Computed values

r²SCAN+rVV10 and r²SCAN run on CdMgSeS [R3m, No. 160] finished: Fröhlich coupling constant α for electrons = 0.615, polaronic binding energy of a conduction electron = 23 meV, polaronic electron mass = 0.20 m₀, Fröhlich polaron coupling constant for holes = 1.34, polaron binding energy Ep (holes) = 51 meV, hole polaron effective mass = 1.1 m₀
r²SCAN+SOC run on Sr₆TeSe₃S₂ [C2/m, No. 12], mobile holes (h⁺) finished: 300 K Seebeck coefficient when doped to 1e+18 carriers per cubic centimeter = 444 uV/K, 300 K Seebeck coefficient when doped to 1e+19 carriers per cubic centimeter = 253 uV/K, 300 K Seebeck coefficient when doped to 1e+20 carriers per cubic centimeter = 103 uV/K, 300 K Seebeck coefficient when doped to 1e+21 carriers per cubic centimeter = 27 uV/K
r²SCAN+rVV10 run on Cu₂ZnSiTe₄ (001)/AlSb (100) stack, fit 2 finished: work of separation = 1.21 J/m2, closest atomic contact across the interface = 2.52 angstrom, interface dipole Δ = -1.03 eV
LDA run on Zn₄Pd₂Ba₃ [C2/m, No. 12] (remark: without LO-TO splitting) finished: maximum zone-center phonon frequency (no LO-TO splitting) = 181 cm-1
RPA@r²SCAN run on Pd₂TiCa [P4/mmm, No. 123] finished: formation energy from the elements = -0.56 eV per atom
r²SCAN+rVV10 shifted to the HSE06 gap run on Mg₂PoS [I4̄2d, No. 122] finished: computed excess of the optical onset over the energy gap = 0.15 eV, optical absorption edge at 10 μm⁻¹ (direct transitions only) = 3.63 eV, α_dir(589 nm) = 0.00 per μm, η_max of an ideal 0.5 μm thick solar cell (direct transitions only) = 11.0 %
r2SCAN run on InScO₃ [Pnma, No. 62] finished: O 2p electron count per atom (filled states) = 5.0, DOS-weighted average of E − E_VBM over occupied O 2p states = -1.93 eV
LDA run on YCuMnTe3 [Cmcm], sheet, 2 layers (remark: doubtful) finished: workfunction = 4.68 eV
r2SCAN run on Bi2(SO4)3 [C2/c], neutral Bi vacancy, Bi-rich finished: formation energy of the unrelaxed defect = 9.68 eV, variation of the total magnetic moment = 1 μB
r2SCAN run on Al₁₀Fe₂Y [Cmcm, No. 63] finished: Y 4d electron count per atom (filled states) = 2.3, band center ε_4d − EF of occupied Y states = -2.60 eV, Fe 3d electron count per atom (filled states) = 7.2, band center ε_3d − EF of occupied Fe states = -1.58 eV, Al 3p electron count per atom (filled states) = 2.2, band center ε_3p − EF of occupied Al states = -4.02 eV
r²SCAN+rVV10 run on PdBi₁₄Br₁₆ [P1̄, No. 2] finished: DOS-weighted average of E − E_VBM over occupied Br 4p states = -2.48 eV
r2SCAN run on Rh₃Pu₂As [R3̄m, No. 166] finished: resistivity × MFP, worst axis = 21.0 ×10⁻¹⁶ Ω m²